## RuBe2 [#194]
r²SCAN results
electron population outside the atomic regions per formula unit: 1.34